Calculated properties

With r2SCAN+rVV10, we obtain for NiInHfTe3 in P21/m a bandgap calculated with spin–orbit coupling (SOC) of 0.00 eV.
Calculations on the Sc-Ru-Pt compound Sc₂RuPt in Fm-3m with r2SCAN yield a bandgap calculated with spin–orbit coupling (SOC) of 0.00 eV.
With r2SCAN, we obtain for the Ir-Zn compound IrZn₁₃ in C2/m a bandgap calculated with spin–orbit coupling (SOC) of 0.00 eV.
Calculations on the yttrium zirconium iridium telluride Y₃Zr₃IrTe₂ in P-62m with r2SCAN yield a bandgap calculated with spin–orbit coupling (SOC) of 0.00 eV.
With HSE06, we obtain for a random alloy of ZnTe0.889Se0.111 in F-43m a bandgap calculated with spin–orbit coupling (SOC) of 1.97 eV and a calculated E_g bowing factor of 1.21 eV.
With r2SCAN+rVV10, we obtain for telluronevskite (Bi₃TeSe₂) a bandgap calculated with spin–orbit coupling (SOC) of 0.06 eV.
With r2SCAN, we obtain for the Zr-Rh-Ir-Zn compound Zr₃RhIr₂Zn₃ in P-62m a bandgap calculated with spin–orbit coupling (SOC) of 0.00 eV.
Calculations on Ca2AuAs2 in C2/m with r2SCAN yield a bandgap calculated with spin–orbit coupling (SOC) of 0.00 eV.
With r2SCAN+rVV10, we obtain for the thallium plutonium vanadium selenide Tl₃Pu₂VSe₆ in C2/m a bandgap calculated with spin–orbit coupling (SOC) of 0.00 eV.
Calculations on the Sc-Mg-Ir-Al compound Sc₂MgIr₄Al in P4/mmm with r2SCAN yield a bandgap calculated with spin–orbit coupling (SOC) of 0.00 eV.
With HSE06, we obtain for Sr3CaTi4O12 in Pm a bandgap calculated with spin–orbit coupling (SOC) of 3.65 eV.
With r2SCAN, we obtain for Y2CoIrGa in Imm2 a bandgap calculated with spin–orbit coupling (SOC) of 0.00 eV.
Calculations on the La-In-Bi compound LaInBi₂ in P4/mmm with r2SCAN+rVV10 yield a bandgap calculated with spin–orbit coupling (SOC) of 0.00 eV.
With r2SCANh, we obtain for the magnesium beryllium indium sulfide Mg₇Be₈InS₁₆ in P2 a bandgap calculated with spin–orbit coupling (SOC) of 1.87 eV, a ρ of 2.47 g/cm³ and a ΔE vs. competing phases of 93 meV per atom.
With HSE06, we obtain for a random alloy of BP0.246As0.754 in F-43m a bandgap calculated with spin–orbit coupling (SOC) of 1.78 eV and a calculated E_g bowing factor of 0.18 eV.
With r2SCAN, we obtain for the Fe-Ir-Ga-Al compound Fe₂Ir₄GaAl in P4/mmm a bandgap calculated with spin–orbit coupling (SOC) of 0.00 eV.
With HSE06, we obtain for a random alloy of GaTe0.364S0.636 in P63/mmc a bandgap calculated with spin–orbit coupling (SOC) of 1.96 eV, a calculated direct band gap of 2.04 eV and a calculated E_g bowing factor of -0.84 eV.
With HSE06, we obtain for a random solid solution of InₓAl₁₋ₓN (x = 0.883) in P6₃mc a bandgap calculated with spin–orbit coupling (SOC) of 1.07 eV and a calculated E_g bowing factor of 1.73 eV.
Calculations on Ca2PtSn in P21/m with r2SCAN yield a bandgap calculated with spin–orbit coupling (SOC) of 0.00 eV.
Calculations on the Ba-Rh-Pt compound Ba₆RhPt₂ in Pnnm with r2SCAN yield a bandgap calculated with spin–orbit coupling (SOC) of 0.00 eV.
With r2SCAN, we obtain for the Nd-Pd-Sn compound Nd₃Pd₅Sn₅ in C2/m (remark: 4f levels left out) a bandgap calculated with spin–orbit coupling (SOC) of 0.00 eV.
With r2SCAN, we obtain for the Pd-Pt-Au compound Pd₆PtAu₅ in Immm a bandgap calculated with spin–orbit coupling (SOC) of 0.00 eV.
With HSE06, we obtain for a random alloy of Ba0.35Ca0.65MoO4 in I41/a a bandgap calculated with spin–orbit coupling (SOC) of 5.08 eV and a calculated E_g bowing factor of 0.23 eV.
Calculations on the magnesium palladium platinum arsenide MgPdPt₄As in P4/mmm with r2SCAN yield a bandgap calculated with spin–orbit coupling (SOC) of 0.00 eV.
With HSE06, we obtain for a random solid solution of AlSb₁₋ₓAsₓ (x = 0.891) in F-43m a bandgap calculated with spin–orbit coupling (SOC) of 1.89 eV, a smallest direct gap among the calculated k-points of 2.68 eV, a calculated E_g bowing factor of 1.17 eV and an optical bowing coefficient including spin–orbit interaction of 1.22 eV.
With r2SCAN, we obtain for the hafnium iron cobalt silicide HfFeCoSi₂ in I-4m2 a bandgap calculated with spin–orbit coupling (SOC) of 0.00 eV.
Calculations on a random solid solution of AlₓGa₁₋ₓN (x = 0.5) in P6₃mc with HSE06 yield a bandgap calculated with spin–orbit coupling (SOC) of 4.29 eV and a calculated E_g bowing factor of 0.42 eV.
With r2SCAN, we obtain for the hafnium titanium nickel silicide Hf₂TiNi₄Si₄ in Immm a bandgap calculated with spin–orbit coupling (SOC) of 0.00 eV.
Calculations on In2TiTa2S6 in C2/m with HSE06 yield a bandgap calculated with spin–orbit coupling (SOC) of 0.00 eV.
With HSE06, we obtain for a random solid solution of BaₓSr₁₋ₓS₃ (x = 0.233) in P-42₁m a bandgap calculated with spin–orbit coupling (SOC) of 2.54 eV and a calculated E_g bowing factor of 0.01 eV.
With HSE06, we obtain for the barium palladium gold oxide Ba₅PdAu₂O in Cmc2₁ a bandgap calculated with spin–orbit coupling (SOC) of 0.00 eV.
Calculations on Ba2PtGe in P21/m with HSE06 yield a bandgap calculated with spin–orbit coupling (SOC) of 0.00 eV.